First-principles data

Q: What does r2SCAN+rVV10 give for the (100) surface of CuGaI<sub>4</sub> (space group I-4, no. 82)?
A: The surface semilocal electron affinity is 3.94 eV and the surface semilocal ionisation energy is 5.83 eV.

Task: estimate the r2SCAN+rVV10 result for the (001) surface of BiBr<sub>2</sub>Cl (space group C2/m, no. 12).
Answer: surface semilocal electron affinity 4.23 eV and surface semilocal ionisation energy 7.33 eV